Calculated properties

[PET-OMat-S (machine-learned potential)] tetragonal Zr3GeO8 (I-42m, No. 121), shear strain of +0.75% between the [001] and [110] directions: strain-induced change in total energy = 0.065 meV/atom, shear stress σ_s = 0.213 GPa
[rev-vdW-DF2] monoclinic ordered WSe1.25S0.75 (Cm, No. 8), under uniaxial strain of -1.5% in the [010] direction: strain-induced change in total energy = 2.943 meV/atom, σ (uniaxial, tension positive) = -3.170 GPa
[PET-OMat-S (machine-learned potential)] GdNbO4 (C2/c), +2% uniaxial strain along [010]: strain-induced change in total energy = 2.515 meV/atom, σ (uniaxial, tension positive) = 2.933 GPa
[DFT-r2SCAN] rhombohedral ordered Sc0.5Al0.5N (R-3m, No. 166), ε_biax = +3% in the (0001) plane, all other strains zero: strain-induced change in total energy = 31.16 meV/atom, mean biaxial stress (tension positive) = 16.20 GPa
[DFT-PBEsol] orthorhombic V2MoO8 (Cmm2, No. 35), +2% axial strain along [001] at fixed cross-section: strain-induced change in total energy = 0.755 meV/atom, σ (uniaxial, tension positive) = 0.855 GPa
[PET-OMat-S (machine-learned potential)] hexagonal CaAuSb (P6_3mc, No. 186), +2.4% isotropic strain within the (10-10) plane: strain-induced change in total energy = 6.176 meV/atom, mean biaxial stress (tension positive) = 1.606 GPa
[SCAN+rVV10] tetragonal strontium hafnate (I4/mcm, No. 140), +1.5% axial strain along [110] at fixed cross-section: strain-induced change in total energy = 2.736 meV/atom, σ (uniaxial, tension positive) = 4.613 GPa
[PET-OMat-S (machine-learned potential)] CaMg2Sb2 (P-3m1), +1% uniaxial strain along [11-20]: strain-induced change in total energy = 0.549 meV/atom, σ (uniaxial, tension positive) = 0.615 GPa